DFT results

Zr4RhCd in P4/mmm, (001) surface
functional: r2SCAN meta-GGA
adsorption energy of H by r2SCAN: -0.888 eV